Sr6PbFe4O10Cl6 [P-4m2], carriers: holes / HSE (remark: or more, without spin-orbit coupling) / HSE06 hole effective mass along the heaviest direction: 50 m_e